DFT results

IrTe₈I₅ [P1̄]
functional: r²SCAN + SOC
hole-band spin splitting: 0.00 meV
coefficient α of the SOC-induced valence-band spin splitting: 0.00 eV Å
spin-splitting energy ΔE (CB): 0.00 meV
spin-splitting strength α in the conduction band: 0.00 eV Å

C₁₆H₁₄I₂N₂ [P2₁/c]
functional: r²SCAN + SOC
hole-band spin splitting: 0.00 meV
coefficient α of the SOC-induced valence-band spin splitting: 0.00 eV Å
spin-splitting energy ΔE (CB): 0.00 meV
spin-splitting strength α in the conduction band: 0.00 eV Å